First-principles data

marcasite-type FeP2 (Pnnm) by hybrid DFT (HSE06) -> calculated Eg (direct) 2.05 eV
Li4Mg3In4Cl14 (Cmmm) by hybrid DFT (HSE06) -> calculated Eg (direct) 4.03 eV
NaSr4N2I3 (P-6m2) by hybrid DFT (HSE06) -> calculated Eg (direct) 2.90 eV
manganese(III) fluoride (C2/c) by hybrid DFT (HSE06) -> calculated Eg (direct) 2.29 eV